First-principles data

Crystal	Symmetry	System	Functional	Remark	Result
Pm-3m Ti3AlN(111) on P-3m1 Ba5Ta4O15(0001)	-	-	r2SCAN+rVV10	this method failed a lab check: work of separation	ideal work of separation 1.64 J/m²
CaSi2B2O8	No. 2	at 300 K	r2SCAN	-	100 × F_cubic/F_harmonic at classical thermal displacements 10; percent of heat-carrying phonon scattering due to four-phonon processes 7; coherence contribution to lattice thermal conductivity in percent 22
MnRhTe4	No. 10	-	r2SCAN+rVV10	-	absolute value of the spin moment μS at the Mn site (SOC included) 3.63 Bohr magnetons
AgAuZn5	No. 123	-	r2SCAN	-	principal EFG component Vzz at the Ag site -3.26 ×10²¹ V/m²; asymmetry parameter of the electric field gradient at Ag 0.00
Na2Ce2Br7	Imm2	-	r2SCAN+U	-	effective hole mass parallel to a 20 m0
amorphous Sc-doped Ta2O5 (10 cation % Sc)	-	-	r2SCAN+rVV10	a learned potential made the glass	dens. 7.322 g/cm^3; E 96.027 GPa; mean cation coordination number 5.728; average bond length 1.978 Å; formation energy -3.088 eV atom⁻¹
In2Te3	No. 44	at 600 K	r2SCAN+rVV10	-	median heat-carrier speed in the least thermally conductive direction 0.86 km/s; median τ of heat-carrying phonons along the direction of lowest κ 7.5 ps
hexagonal La2O2S	No. 164	holes in the valence band	r2SCAN + SOC	-	thermopower at 900 K for a doping level of 1e+18 cm⁻³ 778 uV/K; thermopower at 900 K for a doping level of 1e+19 cm⁻³ 579 uV/K; thermopower at 900 K for a doping level of 1e+20 cm⁻³ 383 uV/K; thermopower at 900 K for a doping level of 1e+21 cm⁻³ 198 uV/K
two-layer pseudowollastonite (CaSiO3)	C2/c	Ca vacancy, site 4c at 0.25 0.25 0	r2SCAN with HSE06 band edges	further charges may be stable	number of unpaired electrons in the -1 charge state 1; number of unpaired electrons in the -2 charge state 0.00
Ba2TaAs3	Cmce	-	r2SCAN+rVV10	-	formation energy relative to the convex hull 19 meV per atom; cohesive energy per atom 4.75 eV atom⁻¹; crystallographic density Dx 5.84 g/cm^3; ΔHf (incl. SOC) -1.088 eV atom⁻¹
c-In2O3	-	+1.5% biaxial strain in the (111) plane	PBEsol	-	E_strain 4.282 meV per atom; mean biaxial stress (tension positive) 3.429 GPa
Ca4GeAs	No. 123	-	r2SCAN	-	B0 41 GPa